When the 119Sn Mössbauer parameters of intermetallic Sc4Pd3Sn in #166 is calculated with r²SCAN, the isomer shift at Sn nuclei (CaSnO3 or SnO2 standard) is 1.82 mm/s, the Mössbauer quadrupole splitting of tin is 0.23 mm/s, the V_zz at the Sn nucleus is -2.74 ×10²¹ V/m² and the EFG asymmetry parameter η at the Sn site is 0.00.

When LaAuGe (lanthanum gold germanide) in #187 is calculated with r²SCAN, the avg. Bader vol. (La) is 22.5 Å3, the avg. Bader vol. (Au) is 27.0 Å3 and the avg. Bader vol. (Ge) is 22.9 Å3.

When zirconium at the scandium position (Zr_{Sc}) in Sc3GaO6 (scandium gallium oxide) in #148 (in the growth limit that most favours this defect) is calculated with r²SCAN with HSE06 band edges (remark: further charges may be stable), the defect formation energy at mid-gap is -0.25 eV.

We ran PBEsol+DMFT on MgRh2B2 (magnesium rhodium boride) in #139 and found that its largest local d moment surviving at long times in the paramagnet is 0.000 μB, its largest instantaneous d-shell magnetic moment is 1.186 μB and its m*/m_band is 1.039.